{"formula": "Li4Ca2MgSi2N6", "sg": "C2/m", "case": "Eu on Ca's site, in the growth that favours it most", "xc": "r2SCAN with HSE06 band edges", "energy of defect formation with the Fermi level at the gap centre [eV]": 0.55}
{"formula": "rutile tin dioxide", "case": "S_O center, in the growth that favours it most", "xc": "r2SCAN with HSE06 band edges", "remark": "further charges may be stable", "energy of defect formation with the Fermi level at the gap centre [eV]": 2.43}
{"formula": "MgCaSe2", "sg": "#166", "case": "N_Se center, in the growth that favours it most", "xc": "r2SCAN with HSE06 band edges", "energy of defect formation with the Fermi level at the gap centre [eV]": 1.71}
{"formula": "AlBeLa3S7", "sg": "#173", "case": "Li_Be center, in the growth that favours it most", "xc": "r2SCAN with HSE06 band edges", "energy of defect formation with the Fermi level at the gap centre [eV]": 0.54}
{"formula": "rock salt barium sulfide", "sg": "#225", "case": "V_S center, in the growth that favours it most", "xc": "r2SCAN+rVV10 with HSE06 band edges", "remark": "further charges may be stable", "energy of defect formation with the Fermi level at the gap centre [eV]": -1.22}
{"formula": "kermesite (antimony oxysulfide)", "sg": "#2", "case": "H_i center, in the growth that favours it most", "xc": "r2SCAN+rVV10 with HSE06 band edges", "remark": "further charges may be stable", "energy of defect formation with the Fermi level at the gap centre [eV]": 0.51}
{"formula": "cubic zirconium oxysulfide", "case": "O_S center, in the growth that favours it most", "xc": "r2SCAN with HSE06 band edges", "energy of defect formation with the Fermi level at the gap centre [eV]": 1.29}
{"formula": "ordered Sc0.125Ga0.875N", "sg": "#8", "case": "N_i center, in the growth that favours it most", "xc": "r2SCAN with HSE06 band edges", "energy of defect formation with the Fermi level at the gap centre [eV]": 4.76}
{"formula": "K5AgO2S", "sg": "P4/mmm", "case": "Ag vacancy, in the growth that favours it most", "xc": "r2SCAN+rVV10 with HSE06 band edges", "energy of defect formation with the Fermi level at the gap centre [eV]": 2.04}
{"formula": "TiAl2MgO6", "sg": "#146", "case": "F_O center, site 9b at 0.06 0.7 0.28, in the growth that favours it most", "xc": "r2SCAN with HSE06 band edges", "remark": "further charges may be stable", "energy of defect formation with the Fermi level at the gap centre [eV]": -0.55}
{"formula": "ordered Ga0.5Al1.5O3", "sg": "#2", "case": "Ga_i center, in the growth that favours it most", "xc": "r2SCAN with HSE06 band edges", "remark": "further charges may be stable", "energy of defect formation with the Fermi level at the gap centre [eV]": 4.33}
{"formula": "chalcopyrite CuGaSe2", "sg": "I-42d", "case": "Se on Ga's site, in the growth that favours it most", "xc": "r2SCAN with HSE06 band edges", "energy of defect formation with the Fermi level at the gap centre [eV]": 1.59}
{"formula": "MgCd3O4", "sg": "P-43m", "case": "interstitial O, in the growth that favours it most", "xc": "r2SCAN with HSE06 band edges", "energy of defect formation with the Fermi level at the gap centre [eV]": 2.56}
{"formula": "RbZnBe3F9", "sg": "P-6c2", "case": "F vacancy, site 12l at 0.08 0.42 0.12, in the growth that favours it most", "xc": "r2SCAN with HSE06 band edges", "energy of defect formation with the Fermi level at the gap centre [eV]": 0.72}
{"formula": "Pb4O8BP", "sg": "#14", "case": "S_O center, site 4e at 0.21 0.72 0.16, in the growth that favours it most", "xc": "r2SCAN with HSE06 band edges", "remark": "further charges may be stable", "energy of defect formation with the Fermi level at the gap centre [eV]": 1.07}
{"formula": "CdHgMg2Se4", "sg": "#121", "case": "F_Se center, in the growth that favours it most", "xc": "r2SCAN+rVV10 with HSE06 band edges", "energy of defect formation with the Fermi level at the gap centre [eV]": 1.23}
{"formula": "monoclinic lithium boron nitride", "case": "N_B center, in the growth that favours it most", "xc": "r2SCAN with HSE06 band edges", "energy of defect formation with the Fermi level at the gap centre [eV]": 2.15}
{"formula": "Al2BeSiN4", "sg": "#121", "case": "Be_Al center, in the growth that favours it most", "xc": "r2SCAN with HSE06 band edges", "remark": "further charges may be stable", "energy of defect formation with the Fermi level at the gap centre [eV]": 1.16}
{"formula": "VRuAs", "sg": "F-43m", "case": "Ru vacancy, in the growth that favours it most", "xc": "r2SCAN with HSE06 band edges", "remark": "further charges may be stable", "energy of defect formation with the Fermi level at the gap centre [eV]": 2.16}
{"formula": "4H-zinc sulfide", "case": "Cl_S center, site 2b at 1/3 2/3 0.44, in the growth that favours it most", "xc": "r2SCAN with HSE06 band edges", "remark": "further charges may be stable", "energy of defect formation with the Fermi level at the gap centre [eV]": 0.29}
{"formula": "RuFeTiSi", "sg": "#216", "case": "V_Fe center, in the growth that favours it most", "xc": "r2SCAN with HSE06 band edges", "remark": "further charges may be stable", "energy of defect formation with the Fermi level at the gap centre [eV]": 0.33}
{"formula": "SnHg2Rb2Te4", "sg": "#12", "case": "V_Sn center, in the growth that favours it most", "xc": "r2SCAN+rVV10 with HSE06 band edges", "remark": "further charges may be stable", "energy of defect formation with the Fermi level at the gap centre [eV]": -0.09}
{"formula": "Ba4NaSb3O12", "sg": "#229", "case": "Na_Sb center, in the growth that favours it most", "xc": "r2SCAN with HSE06 band edges", "energy of defect formation with the Fermi level at the gap centre [eV]": 4.00}
{"formula": "barium tritelluride", "sg": "#113", "case": "I_Te center, site 4e at 0.2 0.7 0.5, in the growth that favours it most", "xc": "r2SCAN+rVV10 with HSE06 band edges", "remark": "further charges may be stable", "energy of defect formation with the Fermi level at the gap centre [eV]": 0.74}
{"formula": "Ba6Te3SeS2", "sg": "C2/m", "case": "Se vacancy, in the growth that favours it most", "xc": "r2SCAN+rVV10 with HSE06 band edges", "remark": "further charges may be stable", "energy of defect formation with the Fermi level at the gap centre [eV]": -0.74}
{"formula": "RuTaAs", "sg": "#216", "case": "S_As center, in the growth that favours it most", "xc": "r2SCAN with HSE06 band edges", "energy of defect formation with the Fermi level at the gap centre [eV]": 1.73}
{"formula": "MgB2C2", "sg": "Cmce", "case": "Be on B's site, site 8f at 0 0.09 0.22, in the growth that favours it most", "xc": "r2SCAN with HSE06 band edges", "remark": "further charges may be stable", "energy of defect formation with the Fermi level at the gap centre [eV]": 2.26}
{"formula": "Cs2RbGe2Br7", "sg": "C2/m", "case": "Rb on Cs's site, in equilibrium with the phases into which the crystal would decompose", "xc": "r2SCAN+rVV10 with HSE06 band edges", "energy of defect formation with the Fermi level at the gap centre [eV]": 0.12}
{"formula": "half-Heusler PtTiGe", "case": "In_Ge center, in the growth that favours it most", "xc": "r2SCAN with HSE06 band edges", "energy of defect formation with the Fermi level at the gap centre [eV]": 0.01}
{"formula": "La3BO3N2", "sg": "Pnma", "case": "Be on B's site, in the growth that favours it most", "xc": "r2SCAN with HSE06 band edges", "energy of defect formation with the Fermi level at the gap centre [eV]": 1.53}
{"formula": "α-AgI3O8", "case": "V_O center, site 4c at 0.08 0.25 0.41, in equilibrium with the phases into which the crystal would decompose", "xc": "r2SCAN with HSE06 band edges", "remark": "further charges may be stable", "energy of defect formation with the Fermi level at the gap centre [eV]": 1.55}
{"formula": "Rb4ThMo4O16", "sg": "C2/c", "case": "O vacancy, site 8f at 0.18 0.29 0.08, in the growth that favours it most", "xc": "r2SCAN with HSE06 band edges", "remark": "further charges may be stable", "energy of defect formation with the Fermi level at the gap centre [eV]": 0.61}